r2SCAN+rVV10 run on ZrNCl (space group R-3m) finished: VB1–VB2 splitting = 1.46 eV
r2SCAN+U run on CrScTeO6 (space group #163) finished: elastic constant C11 = 346 GPa, elastic constant C12 = 140 GPa, elastic constant C13 = 116 GPa, elastic constant C33 = 221 GPa, elastic constant C44 = 104 GPa, elastic constant C15 = 7.0 GPa
HSE06 run on InNi4La2P3 (space group #115) finished: computed energy gap including spin-orbit interaction = 0.00 eV
r2SCAN run on NbV5C3 (space group C2/m) finished: ρ × λ (worst axis) = 14.0 ×10⁻¹⁶ Ω m²